Computed values

- ZnIn3PTe4 (space group P1): r2SCAN+D3(BJ) unit cell volume 283.6 Å³, number of atoms in the cell 9